scheelite-type BaMoO4 (No. 88) was studied in derived from HSE06, and from the study of self-trapping (r2SCAN, with the carrier's self-interaction removed), with any spin-orbit correction, where its calculated band gap (including any spin-orbit correction) minus the self-trapped electron level depth equals 3.77 eV.